{"compound": "Mn₂Te₂Se", "space_group": "R-3m", "method": "r2SCAN+rVV10", "shear modulus [GPa]": 15.1, "Young's modulus [GPa]": 39.6, "Poisson ratio": 0.31, "density [g/cm³]": 6.08, "hydrostatic bulk modulus [GPa]": 31.2, "universal anisotropy index": 1.9}
{"compound": "glassy HfLuTaLaOx (Hf:Lu:Ta:La = 67:18:9:6)", "method": "r2SCAN+rVV10", "remark": "a learned potential made the glass", "harmonic heat capacity (100 K) [J/(g K)]": 0.120, "harmonic heat capacity (150 K) [J/(g K)]": 0.174, "harmonic heat capacity (200 K) [J/(g K)]": 0.217, "harmonic heat capacity (250 K) [J/(g K)]": 0.248, "harmonic heat capacity (300 K) [J/(g K)]": 0.271, "harmonic heat capacity (400 K) [J/(g K)]": 0.301}
{"compound": "Hf₃TiB₄N₂", "space_group": "P-6m2", "method": "GGA-PBEsol", "formation energy [eV/atom]": -1.38}
{"compound": "Cu12ZnGe3", "space_group": "P4/mmm", "method": "r²SCAN", "field gradient Vzz (Zn) [×10²¹ V/m²]": 0.58, "field gradient's asymmetry (Zn)": 0.00, "quadrupole coupling size (Zn) [MHz]": 1.72, "highest NQR line (Zn) [MHz]": 0.515}
{"compound": "RhP (rhodium monophosphide)", "space_group": "Pnma", "method": "GGA-PBEsol", "density of states within about 0.2 eV of the Fermi level [states/eV per atom]": 0.447}
{"compound": "CrHfNbO₆", "space_group": "P4₂nm", "method": "r2SCAN+U and HSE06", "strongest infrared line [cm-1]": 313, "strongest infrared line's intensity [km/mol]": 2387, "total infrared intensity [km/mol]": 13538, "highest polar longitudinal frequency [cm-1]": 794}
{"compound": "BaYAuSe₃", "space_group": "Cmcm", "method": "HSE06 + SOC", "undoped carriers of each sign (900 K) [per cm³]": 5.8e+14}
{"compound": "C₁₄H₂₀N₂O₃", "space_group": "C2", "method": "r2SCAN+rVV10", "energy above hull [meV/atom]": 154, "cohesive energy [eV/atom]": 4.67, "density [g/cm³]": 1.41}
{"compound": "SrPd₃Ga₂", "space_group": "P6/mmm", "method": "r²SCAN", "resistivity times mean free path along worst axis [×10⁻¹⁶ Ω m²]": 67.6}
{"compound": "MnNiAs6", "space_group": "C2/m", "method": "r²SCAN", "bulk modulus [GPa]": 59}
{"compound": "MgMn₂Se₃", "space_group": "Immm", "system": "(103)-oriented surface, MgMn₂Se₃ termination above MgMn₂Se₃", "method": "r²SCAN", "tensile surface stress averaged over directions [N/m]": 1.6}
{"compound": "K₂OsBr₆ (potassium hexabromoosmate)", "space_group": "I4/mmm", "method": "r2SCAN+rVV10", "electrons per atom (filled shells, K 3p)": 6.0, "band centre from the valence band top (filled shells, K 3p) [eV]": -13.50, "electrons per atom (filled shells, Os 5d)": 6.3, "band centre from the valence band top (filled shells, Os 5d) [eV]": -3.37, "electrons per atom (filled shells, Br 4p)": 5.4, "band centre from the valence band top (filled shells, Br 4p) [eV]": -2.90}
{"compound": "NaMgIrH₆", "space_group": "P-43m", "method": "r²SCAN", "nearest neighbours (Ir–H) [Å]": 1.65, "nearest neighbours (Mg–H) [Å]": 2.30, "nearest neighbours (Na–H) [Å]": 2.44}
{"compound": "AlPoBr", "space_group": "P2₁/c", "method": "r2SCAN+rVV10", "mean Bader charge (Al) [e]": 1.95, "mean Bader charge (Po) [e]": -1.14, "mean Bader charge (Br) [e]": -0.81}
{"compound": "Ga₂GeN", "space_group": "P6₃/mmc", "system": "6 GPa", "method": "PET-OMat-S (machine-learned potential)", "volume [Å³/atom]": 13.8}
{"compound": "V8Mn", "space_group": "I4/mmm", "method": "r²SCAN", "bulk modulus [GPa]": 142}